Simulation summary

Crystal  Space group  Case  Functional  Remark  Result
Sc₃Ti₄WN₈  C2/m  -  r2SCAN meta-GGA  -  volumetric mass density 6.38 g/cc; cohesive energy per atom 6.64 eV atom⁻¹; DOS at the Fermi level 0.37 per eV per atom
CdSiAsP  I2₁2₁2₁  Li on the Cd site (Li_Cd), in the growth that favours it most  r2SCAN with HSE06 band edges  -  formation energy E_f of the defect with charge +1 for a Fermi level at the top of the valence band 1.16 eV; formation energy E_f of the defect with charge 0 for a Fermi level at the top of the valence band 1.03 eV; formation energy E_f of the defect with charge -1 for a Fermi level at the top of the valence band 1.05 eV
pentavanadium trisilicide  P6₃/mcm  -  r2SCAN+SOC  -  spin contribution to the magnetization 0.21 T
tin(IV) selenite  R3  119Sn Mössbauer spectroscopy  r2SCAN+rVV10  -  Sn IS vs. CaSnO₃ or SnO₂ -0.01 mm/s; quadrupole splitting ΔE_Q of Sn 0.32 mm/s; electric field gradient V_zz at Sn -3.81 ×10²¹ V/m²; EFG asymmetry parameter η at the Sn site 0.00
CaNi₂O₄  P2/c  at 300 K  r2SCAN+U  -  phonon frequency below which 50% of the heat is carried for a grain size of 100 nm 93 1/cm; phonon frequency below which 90% of the heat is carried for a grain size of 100 nm 251 1/cm
TiCuSn₂  P4/nmm  119Sn Mössbauer spectroscopy  r2SCAN meta-GGA  -  average Mössbauer isomer shift (IS) referenced to CaSnO₃ or SnO₂ 1.88 mm/s
TaNbNi₆  Pmm2  (012) face, no spin  r2SCAN meta-GGA  -  γ_surf 2.64 J/m²
KGdAu₂Sb₂  P3̄m1  -  r2SCAN+rVV10  -  DOS at the Fermi level (SOC included) 0.15 per eV per atom
HgPb₂I₂Cl₂  Cm  -  r2SCAN+rVV10+SOC  -  average volume per atom 36.7 Å3/atom
BaAlPaO5  C2/c  -  r2SCAN meta-GGA  -  average Bader charge of Ba 1.62 e; average Bader charge of Al 2.55 e; average Bader charge of Pa 2.99 e; average Bader charge of O -1.43 e
MgZn₅S₄Se₂  P3m1  -  r2SCAN meta-GGA  -  average volume per atom 21.1 Å3/atom
RuCu₂Al₃  P4/mmm  -  r2SCAN meta-GGA  -  bulk modulus B_0 159 GPa
K₂ZnSn₂Se₆  P4/ncc  -  r2SCAN+SOC  -  valence-band spin splitting 0.00 meV; coefficient α of the SOC-induced valence-band spin splitting 0.00 eV Å; magnitude of the conduction-band spin splitting 0.00 meV; spin-splitting strength α in the conduction band 0.00 eV Å
cubic Cu(111)/hexagonal AlTi₄N₃(0001) junction  -  -  r2SCAN+rVV10  -  interfacial work of separation 4.32 J/m²; closest atomic contact across the interface 2.47 Å; CPD -0.0757 eV
SrCu₂F₈  I422  -  r2SCAN meta-GGA  -  average QTAIM atomic volume of Sr 16.5 Å³; average QTAIM atomic volume of Cu 9.1 Å³; average QTAIM atomic volume of F 15.0 Å³
RbTlCaBr6  P-31c  -  r2SCAN+rVV10  -  energy above the hull (EAH) 29 meV atom⁻¹; cohesive energy per atom 3.05 eV atom⁻¹; volumetric mass density 4.04 g/cc; SOC-corrected formation energy -1.450 eV atom⁻¹
HfZr₂B₆  P6/mmm  -  r2SCAN meta-GGA  -  abs. cross section per particle volume (small sphere in water, 400–700 nm) 14 μm²/μm³; abs. cross section per particle volume (small sphere in water, 700–1350 nm) 4.7 μm²/μm³
In₂GaAlSb₄  Pm  neutral vacant Sb site (Vac_Sb) (site 5 of 8), 32-atom cell, from the pure elements  r2SCAN+SOC  doubtful: it includes the strain energy of another functional's geometry  energy of formation 2.32 eV
ScIn₃  Fm3̄m  -  BEEF-vdW  -  density of states N(E) averaged over approximately E_F ± 0.2 eV 0.835 states/eV per atom; average Fermi velocity 5.686 10⁵ m/s
Ti₇CrGa₈  I4/mmm  double counting: fixed, bands: pbesol, kelvin: 600  PBEsol+DMFT at 600 K with a fixed double counting  -  percentage of magnetic-ion-derived states at the poorer edge of the DMFT gap E_g, reported as 0 if E_g is zero or set by a wide band 0.00 %
CuCd2InSe4  Cm  -  PBEsol+D3(BJ)  -  average volume per atom 25.1 Å3/atom
CsLiHg2Cl6  R-3  -  r2SCAN+rVV10  -  energy offset between the first and second valence bands 0.00 eV
Sr₂PaO₄  Pbam  -  r2SCAN meta-GGA  -  energy above the hull (EAH) 0.0 meV atom⁻¹; cohesive energy per atom 6.44 eV atom⁻¹; volumetric mass density 6.74 g/cc; SOC-corrected formation energy -3.391 eV atom⁻¹
Rb₂ZnO₂  I4/mmm  -  r2SCAN meta-GGA  -  average κ_L at 300 K 2.333 W m⁻¹ K⁻¹; phonon thermal conductivity κ_ph in the plane normal to c at 300 K 2.004 W m⁻¹ K⁻¹; κ_L,c(300 K) 2.991 W m⁻¹ K⁻¹; isotopically pure lattice thermal conductivity κ_pure at 300 K, averaged over x, y and z 2.347 W m⁻¹ K⁻¹
NaLiSe  Pnma  -  r2SCAN meta-GGA  -  optical dielectric constant 4.15; ionic dielectric constant ε_ion 5.31; RI 2.04; birefringence magnitude 0.016; reflectance in the transparent region below the gap 0.117; electronic polarisability 7.15 Å³ per formula unit
Sr₃Ga₂P₄  C2/c  Ga self-interstitial (Gaᵢ)  HSE06 hybrid DFT  further charges may be stable  (1+/3+) thermodynamic transition level above the valence band edge 0.58 eV; (1+/3+) thermodynamic transition level below the conduction band edge 1.19 eV
MgCdZn2Te4  Amm2  -  r2SCAN meta-GGA  -  formation energy -0.67 eV atom⁻¹
Zr₃O  P6₃22  -  r2SCAN meta-GGA  -  imaginary part of the interband dielectric function at 3 eV 14; imaginary part of the interband dielectric function at 5 eV 8.0
strontium hexafluorogermanate  R3̄m  -  DFT-LDA  doubtful: it includes the strain energy of another functional's geometry  formation energy -3.29 eV atom⁻¹
lithium antimonate  R3c  -  HSE06 hybrid DFT  -  theoretical minimum direct band gap 3.89 eV
LiHgPO₄  P4̄2₁m  -  r2SCAN meta-GGA  signs depend on the cell's orientation  Pockels coefficient r41 2.57 pm/V; Pockels coefficient r63 1.05 pm/V
ScZn₁₂/ZnO(101̄0) contact  -  -  r2SCAN meta-GGA  -  interface energy E_int -0.26 J/m²